Calculated properties

Q: What does PET-OMat-S (machine-learned potential) give for WMo2N3 (P-3m1)?
A: The unit cell volume (Z = 2) is 121.2 Å³ and the volume per atom is 10.10 Å³.

Task: estimate the PBE+D3(BJ) result for InBSb<sub>2</sub> (P3m1, #156).
Answer: volume of the conventional unit cell (4 atoms) 102.8 Å³

Task: estimate the DFT-r2SCAN result for LiNb2O5 (Cmcm).
Answer: cell volume V (32 atoms) 400.6 Å³

Task: estimate the DFT-PBEsol result for ordered Ga<sub>0.5</sub>Al<sub>0.5</sub>N (C2/m, #12).
Answer: volume of the conventional unit cell (16 atoms) 167.6 Å³ and volume per atom 10.47 Å³